DFT results

Within r2SCAN with HSE06's shift, non-crystalline In$_{12}$Sb$_{40}$Te$_{27}$Se$_{21}$ (remark: a learned potential made the glass; this method failed a lab check: Tauc gap, between like materials) is found to have a calculated Tauc bandgap E$_{g}$ of 0.587 eV. Within HSE06, KLaSe$_{2}$ (potassium lanthanum selenide) (R$\bar{3}$m, rhombohedral) is found to have a calculated E$_{g}$^dir of 3.45 eV and a calculated E$_{gap}$ with SO coupling of 2.88 eV. Pd9CuAu2 (P4/mmm) was studied in r2SCAN, where its abs(m$_{spin}$) on Pd (SOC) equals 0.13 Bohr magnetons and its total spin moment M$_{spin}$ with spin–orbit coupling (SOC) equals 1.18 μB per formula unit. Ba$_{3}$VO$_{6}$ (barium vanadium oxide) (Cmc2$_{1}$, orthorhombic) was studied in r2SCAN, where its C44 equals 28.3 GPa, its C55 equals 27.3 GPa and its C66 equals 10.2 GPa. Within GW (G0W0@r2SCAN), CuSnF$_{6}$ (copper tin fluoride) (P$\bar{1}$, triclinic) is found to have a VBM quasiparticle weight Z of 0.70 and a quasiparticle renormalization factor Z at the CBM of 0.69. BaAu2Te2S6 (P-1) was studied in r2SCAN+rVV10, where its electron DOS effective mass equals 2.5 m_e, its effective density of states in the conduction band at 300 K equals 9.9e+19 cm⁻³, its spacing of the two lowest CBs equals 0.30 eV, its m$_{h}$* equals 1.4 m_e, its hole density-of-states effective mass equals 2.5 m_e and its effective valence band density of states (300 K) equals 9.8e+19 cm⁻³. Within r2SCAN, AgAlS$_{2}$ (silver aluminum sulfide) (Pna2$_{1}$, orthorhombic) is found to have a Fröhlich α (electrons) of 0.552, an E$_{b}$ (electron polaron) of 24 meV, a polaron-renormalized electron effective mass of 0.27 m_e and a mean polar LO phonon energy of 43 meV. Pm-3m NdZn(100) on Pnma YScO3(100) was studied in r2SCAN+rVV10, where its closest atomic contact across the interface equals 2.36 Å and its interface dipole potential equals 0.55 eV. Within r2SCAN, Ni$_{4}$Ir$_{3}$Zn intermetallic (C2/m, monoclinic) is found to have an orbital-resolved DOS at E$_{F}$ for Ni 3d (eV⁻¹ per Ni atom) of 0.95, an orbital-resolved DOS at E$_{F}$ for Ir 5d (eV⁻¹ per Ir atom) of 0.88 and an orbital-resolved DOS at E$_{F}$ for Zn 3d (eV⁻¹ per Zn atom) of 0.017. Within r2SCAN, Hf2ZrN (Pnna) is found to have a size of the Zr NMR quadrupolar coupling C$_{Q}$ of 38.2 MHz, a highest nuclear quadrupole resonance frequency of zirconium of 10.8 MHz, a V$_{zz}$ at the N nucleus of -0.39 ×10²¹ V/m², a N quadrupolar asymmetry parameter η$_{Q}$ of 0.03, a size of the N NMR quadrupolar coupling C$_{Q}$ of 0.194 MHz and a highest nuclear quadrupole resonance frequency of nitrogen of 0.147 MHz. Y$_{2}$RuGa$_{4}$Ge$_{2}$ (yttrium ruthenium gallium germanide) (I4/mmm, tetragonal) was studied in r2SCAN, where its mean Bader basin volume V$_{Bader}$ of Y equals 16.2 Å^3, its mean Bader basin volume V$_{Bader}$ of Ru equals 19.4 Å^3, its mean Bader basin volume V$_{Bader}$ of Ga equals 16.2 Å^3 and its mean Bader basin volume V$_{Bader}$ of Ge equals 28.9 Å^3. Within r2SCAN, CoNi (C2/m) is found to have a ρλ product along the least favorable axis of 8.49 ×10⁻¹⁶ Ω m² and a spin polarization of the current of 60 %.